DFT results

compound, symmetry, case, functional, remark, result
zinc-blende cadmium telluride, -, chlorine incorporated on the tellurium sublattice neighboring silver incorporated on the cadmium sublattice (Cl_{Te}–Ag_{Cd}), r2SCAN meta-GGA, -, binding energy Eb for (Ag_{Cd}-Cl_{Te})× from Ag_{Cd}′ + Cl_{Te}• (energy released on pairing) 0.49 eV
PdCo₂CrN, #123, -, DFT (PBEsol), -, R at 589 nm 61.20 %; real refractive index (589 nm) 3.017; extinction coefficient at 589 nm 3.868; real refractive index (193 nm) 1.391; extinction coefficient at 193 nm 2.135
4H-silicon carbide, -, silicon divacancy (V_{Si}–V_{Si}), HSE06 hybrid DFT, v_Si–v_Si(0) can rearrange into a lower defect; v_Si–v_Si(-1) can rearrange into a lower defect; the host may rearrange around v_Si–v_Si(-1), (−/0) charge transition level above the VBM 1.66 eV; (−/0) charge transition level below the CBM 1.48 eV
AlGaMgSe₄, #82, -, r²SCAN+rVV10, -, energy separation between the two highest valence bands 0.01 eV
CsLi2(OH)3, P21/m, -, r2SCAN meta-GGA, -, incompressibility 28 GPa
IrCo₈S₈, #225, -, r2SCAN meta-GGA, -, mean net atomic charge of Co from Bader analysis 0.51 e; mean net atomic charge of Ir from Bader analysis 0.50 e; mean net atomic charge of S from Bader analysis -0.57 e
Ni3N, P6322, -, r2SCAN meta-GGA, -, rms vibrational amplitude of nickel along a single axis at T = 298 K 0.073 angstrom; rms vibrational amplitude of nitrogen along a single axis at T = 298 K 0.069 angstrom
Zn₃AuCd₂, #166, "+2% biaxial strain in the (0001) plane, other dimensions held", r2SCAN meta-GGA, -, density of electronic states g(E) within roughly 0.2 eV on either side of the Fermi level 0.245 states/eV per atom; mean biaxial stress (tension positive) 3.307 GPa
majindeite (Mo₃Mg₂O₈), -, -, r²SCANh, -, magnetic moment per atom 0.00 μB per atom
BiSn₂Au₆Ni₃, #156, -, r2SCAN meta-GGA, -, E_f 0.08 eV atom⁻¹
Bi₃SnPt₂, #6, -, r²SCAN+rVV10, -, Im ε_inter at ħω = 3 eV 17; Im ε_inter at ħω = 5 eV 6.8
indium(III) telluride (In₂Te₃), #44, -, r²SCAN+rVV10, -, vibrational contribution to the free energy at 50 K 17 meV per atom; vibrational contribution to the free energy at 100 K 8 meV per atom; vibrational contribution to the free energy at 200 K -24 meV per atom; vibrational contribution to the free energy at 298 K -68 meV per atom; vibrational contribution to the free energy at 600 K -246 meV per atom; vibrational contribution to the free energy at 1000 K -543 meV per atom